Computed values

## Ho$_{2}$Ti$_{2}$O$_{7}$ in Fd-3m
r2SCAN results
volume: 11.6 Å³/atom

## double perovskite La$_{2}$MgRhO$_{6}$
r2SCAN results
Curie temperature: 35 K
mean field temperature: 45 K
Curie Weiss temperature: 45 K
magnon bandwidth: 36 meV
spin wave stiffness: 110 meV Å²
exchange stiffness: 0.36 pJ/m

## LiAg$_{2}$MnCl$_{6}$ in P1
r²SCAN+U results
mean Bader charge (Li): 0.91 e
mean Bader charge (Ag): 0.73 e
mean Bader charge (Mn): 1.48 e
mean Bader charge (Cl): -0.64 e

## Lu$_{2}$Hf$_{2}$O$_{7}$ pyrochlore
SCAN+rVV10 results
volume: 12.4 Å³/atom

## CsPF$_{6}$ in R-3m
r2SCAN results
nearest neighbours (P–F): 1.62 Å
nearest neighbours (Cs–F): 3.21 Å

## TaWIrPt$_{5}$ in Amm2
HSE06 results
elastic Debye temperature: 318.3 K

## Sc$_{2}$SbBi in P6$_{3}$/mmc, titanium on the scandium site, 1 in every 16 substituted
r2SCAN results
substitution energy: 1.52 eV

## La3Cu2Ag in P4/mmm
r2SCAN results
resistivity times mean free path along worst axis: 16.6 ×10⁻¹⁶ Ω m²

## Fe$_{4}$Co$_{3}$Pd in I4/mmm, (100) facet, thickness t = 3.8 Å
HISS results
theoretical band gap: 0.00 eV

## Cd$_{6}$SnO$_{8}$ in Fm-3m
SevenNet-l3i5 (machine-learned potential) results
volume: 14.4 Å³/atom

## matteuccite (NaHSO$_{4}$·H$_{2}$O)
r2SCAN results
spontaneous polarisation: 21.0 μC/cm²
switching barrier upper bound: 48.5 meV/atom
polar well depth upper bound: 27.7 meV/atom
non-polar reference's energy above the crystal: 27.7 meV/atom

## pyrochlore In$_{2}$Ge$_{2}$O$_{7}$, hydrogen interstitial defect
HSE06 results
transition level above valence band (+1/0): 3.09 eV
transition level below conduction band (+1/0): 0.00 eV